Compound; Space group; System; Functional; Remark; Result
monoclinic hafnia; -; (Nᵢ + S(O)) complex; r²SCAN; "S_O–N_i(+1) can rearrange into a lower defect; S_O–N_i(0) can rearrange into a lower defect; S_O–N_i can rearrange into a lower defect; a level of S_O–N_i may be missing"; metastable (0/+1) donor level above the valence band 2.53 eV
Cd1 Pb2 Se2 Te1(11-20); P-3m1, no. 164; 8.6 Å film; HSE; -; surface IP 5.31 eV
Ba3 N1 P1; P6₃/mmc, no. 194; -; PET-OMAD-S+D3(BJ) (machine-learned potential); without LO-TO splitting; top zone-centre optical mode 506 cm⁻¹
Co5Ni; Cmmm; -; r²SCAN; -; local magnetic moment on Ni 0.74 μB